{"compound": "Ti6BiSb", "space_group": "Amm2", "method": "DFT (r2SCAN)", "Ti 3d PDOS at EF (states/eV/Ti atom)": 0.80, "Bi 6s PDOS at EF (states/eV/Bi atom)": 0.005, "Bi 6p PDOS at EF (states/eV/Bi atom)": 0.080, "Sb 5s PDOS at EF (states/eV/Sb atom)": 0.005, "Sb 5p PDOS at EF (states/eV/Sb atom)": 0.072}
{"compound": "Pb3TcO6", "space_group": "Cmc21", "method": "r2SCAN+rVV10", "distance to the convex hull [meV atom⁻¹]": 58, "cohesion energy [eV atom⁻¹]": 4.68, "D_calc [g/cm^3]": 7.65, "formation enthalpy with spin-orbit coupling [eV atom⁻¹]": -1.290}